According to r2SCAN, rhombohedral YZr2Fe9 in R-3m has an energy of formation of -0.1 eV/atom.

Experiment gives Cu3Al2 (phase not stated) a formation enthalpy of -26.2 kcal/mol (298 K). At the r2SCAN level, tetragonal Cu3Al2 in I4/mmm shows an energy of formation of -0.2 eV/atom.

At the r2SCAN level, Rh3PtZn4 in R-3m shows an energy of formation of -0.5 eV/atom.

At the r2SCAN level, hexagonal MgRh3B in P63/mmc shows an energy of formation of -0.4 eV/atom.